Calculated properties

Ca2Ir3AlSi4 (space group P-4m2) / r2SCAN / bulk resistivity times mean free path along the axis where the product is largest 32.7 ×10⁻¹⁶ Ω m²